Computed values

SrAu2Al2 [P4/nmm]
functional: DFT-PBE
cell volume V: 217.3 Å³
number of atoms in the cell: 10

Ba2Pd2Sn [Immm]
functional: DFT-r2SCAN
cell volume V (10 atoms): 281.5 Å³